{"compound": "hexagonal La2O3", "space_group": "P-3m1, trigonal", "system": "[11-20]–[1-100] shear strain: +5.4%", "method": "TPSS", "calculated smallest direct gap [eV]": 4.149, "expt.": "La2O3 (C-form, Ia-3): optical gap = 5.6 eV (film, onset of strong absorption, UV absorption edge)"}
{"compound": "C23H12F3NO6S4", "space_group": "P-1, triclinic", "method": "rVV10", "calculated smallest direct gap [eV]": 0.961}
{"compound": "KSnH (potassium tin hydride)", "space_group": "Ama2, orthorhombic", "system": "-2% (001) biaxial strain", "method": "HSE", "calculated smallest direct gap [eV]": 0.902, "energy relative to the unstrained cell [meV/atom]": 2.540, "mean in-plane stress, positive in tension [GPa]": -0.778}
{"compound": "half-Heusler ScRhTe", "system": "+0.75% (001) biaxial strain", "method": "TPSSh", "calculated smallest direct gap [eV]": 0.923, "energy relative to the unstrained cell [meV/atom]": 1.066, "mean in-plane stress, positive in tension [GPa]": 1.372}
{"compound": "alpha-cristobalite GeO2", "space_group": "P41212, tetragonal", "system": "[100]–[001] shear strain: +3.6%", "method": "DFT-LDA", "calculated smallest direct gap [eV]": 3.457, "expt.": "unstrained GeO2 (rutile, P42/mnm): band gap = 4.68 eV"}
{"compound": "AlGaTeSSe", "space_group": "Pc, monoclinic", "system": "[100]–[010] shear strain: +3.38%", "method": "HSE", "calculated smallest direct gap [eV]": 2.794}
{"compound": "PbZnSSe", "space_group": "P63mc, hexagonal", "method": "M05-2X", "calculated smallest direct gap [eV]": 4.276}
{"compound": "AgSc4AlSe8 (silver scandium aluminum selenide)", "space_group": "P-42m, tetragonal", "system": "uniaxially strained by +2.4% along [100], zero transverse strain", "method": "HSE", "calculated smallest direct gap [eV]": 2.616, "energy relative to the unstrained cell [meV/atom]": 1.459, "uniaxial stress, positive in tension [GPa]": 0.739}
{"compound": "Ti2SiO6", "space_group": "P-31m, trigonal", "method": "r²SCAN", "calculated smallest direct gap [eV]": 2.535}
{"compound": "LiAgSO4", "space_group": "I-4, tetragonal", "system": "(100) slab, 7.6 Å slab", "method": "GGA-PBEsol", "calculated smallest direct gap [eV]": 2.897}
{"compound": "wurtzite CdS", "space_group": "P63mc, hexagonal", "system": "under uniaxial strain of +1% in the [1-100] direction", "method": "HSE", "calculated smallest direct gap [eV]": 2.172, "hole mass (harmonic mean over directions) [m_e]": 0.498, "energy relative to the unstrained cell [meV/atom]": 0.336, "uniaxial stress, positive in tension [GPa]": 0.527, "expt.": "unstrained CdS (P63mc): hole mass = 0.8 m_e (300 K); unstrained CdS (greenockite, P63mc): band gap = 2.4 eV"}
{"compound": "C2Cl4N3P", "space_group": "Cmcm", "method": "LC-ωPBE", "calculated smallest direct gap [eV]": 10.96}